Computed values

CaHgC4 in No. 69 was studied in r2SCAN+rVV10, where its computed band gap equals 0.00 eV.
Hf3Ni7Si4 in C2/m was studied in r²SCAN, where its resistivity times mean free path along worst axis equals 25.5 ×10⁻¹⁶ Ω m².
Within HSE06, Cs3NaS2 in No. 11 is found to have a computed least direct gap of 3.57 eV.
the Ag(001)/ZnO(10−10) interface was studied in r2SCAN+rVV10 (remark: this method failed a lab check: a work of adhesion's change between two substrates), where its work of separation equals 1.23 J/m², its work of adhesion (at most twice the metal's surface energy) equals 1.23 J/m² and its contact angle equals 92.9 degrees.
Within PBEsol, CaNi2Ge2 in No. 139 is found to have an energy of formation of -0.59 eV per atom.
Within RS-DDH+SOC, LaAgMo2O8 in I-4 (at 10 GPa) is found to have a computed smallest direct gap of 3.811 eV.
Within r2SCAN+rVV10, C9H10ClNO2 in No. 2 is found to have a gap slope with pressure of -110 meV/GPa, a computed gap slope with log volume of 1.45 eV, a computed least direct gap slope with log volume of 1.27 eV and a hydrostatic bulk modulus of 13.2 GPa.
TaCo5Al4 in No. 123 was studied in rMGGAC, where its density of states within about 0.2 eV of the Fermi level equals 0.322 states/eV per atom.